Calculated properties

* ZrMnGe (P-62m): DFT-r2SCAN shortest Mn–Ge bond length 2.55 Å, shortest Zr–Ge bond length 2.81 Å
* AlKTe2 (P4_2/m), +3% biaxial strain in the (001) plane: DFT-r2SCAN volume per atom 51 A^3/atom
* AlCu10In (P-62m), +2% biaxial strain in the (0001) plane: DFT-r2SCAN strain perpendicular to the (0001) plane -1.401 %
* AgKS2SeZr (P2_1/m): r²SCAN shifted to the HSE06 gap theoretical absorption threshold measured from the band-gap energy 0.94 eV, direct optical absorption onset E_onset at 10 μm⁻¹ 2.62 eV, direct-transition absorption coefficient α(589 nm) 1.6 per μm, limiting efficiency of a 0.5-micrometre-thick solar cell based on the direct absorption spectrum 15.5 %
* Br2I2Nb (Immm), temperature: 900, carriers: holes, doping: 19: AMSET, without screening, in r²SCAN with spin-orbit coupling μp at 900 K from AMSET 0.0 cm²/(V s), p-type Seebeck coefficient S (10¹⁹ cm⁻³, 900 K, AMSET) 671 uV/K, AMSET power factor S²σ at optimal hole doping at 900 K 4.1 μW/(cm K²)
* At6Fr2RbSc (Fm-3m): r²SCAN+rVV10 enthalpy of formation -1.4 eV per atom
* Al4Ca2NiPt3 (P-4m2): DFT-r2SCAN Fermi-level DOS projected onto Ca 3d orbitals (per eV per Ca atom) 0.38, Fermi-level DOS projected onto Ni 3d orbitals (per eV per Ni atom) 0.76, Fermi-level DOS projected onto Pt 5d orbitals (per eV per Pt atom) 0.24, Fermi-level DOS projected onto Al 3p orbitals (per eV per Al atom) 0.46
* CoIn2La6Ru (Fm-3m): DFT-r2SCAN plasma energy 3.47 eV, rms Fermi velocity ⟨v_F²⟩^(1/2) 3.88 ×10⁵ m/s, figure of merit ρ0λ 17.5 ×10⁻¹⁶ Ω m²